{"formula": "Cu3Sn2O5", "sg": "C2/m", "xc": "r2SCAN+rVV10", "magnetization M [μB/atom]": 0.00}
{"formula": "LiSr3RuO6", "sg": "R-3c", "xc": "DFT-r2SCAN", "magnetization M [μB/atom]": 0.00}
{"formula": "Cr4Al3", "sg": "I4/mmm", "case": "+1.6% biaxial strain in the (001) plane", "xc": "DFT-r2SCAN", "remark": "doubtful", "magnetization M [μB/atom]": 0.15}
{"formula": "TiTaCo", "sg": "Fmmm", "xc": "DFT-r2SCAN", "magnetization M [μB/atom]": 0.07}
{"formula": "Sc4ZrIn5", "sg": "P4/mmm", "xc": "DFT-r2SCAN", "magnetization M [μB/atom]": 0.00}
{"formula": "CoGaTaS5", "sg": "P1", "xc": "r2SCAN+rVV10", "magnetization M [μB/atom]": 0.00}
{"formula": "Ba2CdCl6", "sg": "P2_1/c", "xc": "r2SCAN+rVV10", "magnetization M [μB/atom]": 0.00}
{"formula": "Ba4Mn4Sn3Ge", "sg": "I4mm", "xc": "HSEsol", "remark": "not the ground state", "magnetization M [μB/atom]": 1.63}
{"formula": "MoCoPt2", "sg": "P4/mmm", "xc": "MS1", "magnetization M [μB/atom]": 0.66}
{"formula": "Rh2IrPt6", "sg": "P-1", "xc": "DFT-r2SCAN", "magnetization M [μB/atom]": 0.48}
{"formula": "LaUSe4", "sg": "C2/m", "xc": "r2SCAN+rVV10", "magnetization M [μB/atom]": 0.00}
{"formula": "Hf6Co16Si7", "sg": "Fm-3m", "xc": "DFT-r2SCAN", "magnetization M [μB/atom]": 0.00}
{"formula": "Sr2CuFeO3S", "sg": "P4/nmm", "xc": "PBEsol+SOC", "remark": "doubtful: a reported test of magnetic order or of stability may not show what is said of it", "magnetization M [μB/atom]": 0.54}
{"formula": "MnAu6Ag2 (100) surface", "sg": "C2/m", "case": "8.6 Å film", "xc": "DFT (LDA)", "magnetization M [μB/atom]": 0.49}
{"formula": "double perovskite Sr2CaMoO6", "xc": "DFT-r2SCAN", "magnetization M [μB/atom]": 0.00}
{"formula": "MgCdSn2P4", "sg": "I-4", "xc": "HSE06+D3", "magnetization M [μB/atom]": 0.00}